First-principles data

crystal; space group; case; theory; Grüneisen parameter at room temperature; heat capacity at constant pressure (300 K) [J/(mol K)]; entropy at 298.15 K [J/(mol K)]; observed
elemental silicon (Si); -; 2 GPa; DFT-PBE; 0.399; 19.89; 19.32; "Si (Fd-3m) at ambient pressure: Grüneisen parameter = 0.46 (thermal Grüneisen parameter), standard entropy = 18.83 J/(mol K) (298.15 K); Si (diamond, Fd-3m) at ambient pressure: heat capacity = 20 J/(mol K) (300 K)"
zincblende cadmium monosulfide (CdS); F-43m; -; DFT-PBEsol; 0.453; 46.32; 72.48; "CdS (P63mc): Grüneisen parameter = 0.49 (298 K), heat capacity = 48.7 J/(mol K) (298 K); CdS (wurtzite, P63mc): standard entropy = 71 J/(mol K) (298 K)"
zincblende cadmium(II) selenide (CdSe); F-43m; -; DFT-PBEsol; 0.401; 48.18; 86.26; CdSe (P63mc): heat capacity = 48.8 J/(mol K) (300 K), standard entropy = 80.3 J/(mol K) (298 K)
zincblende SnSi; -; -; DFT-PBEsol; 0.593; 44.92; 62.70; -
rocksalt potassium fluoride (KF); -; -; DFT-PBEsol; 1.579; 49.36; 66.24; Grüneisen parameter = 1.48 (expansion), heat capacity = 48.98 J/(mol K) (298.15 K), standard entropy = 66.57 J/(mol K) (298 K)